Computed values

Eu2GeSnZn2 in P-6m2, No. 187; PET-OMat-S (machine-learned potential); unit cell volume: 149.1 Å³; number of formula units Z: 1
CoHf4Si in I422, No. 97; MACE-MPA-0 (machine-learned potential); volume of the unit cell: 218.6 Å³; number of atoms in the cell: 12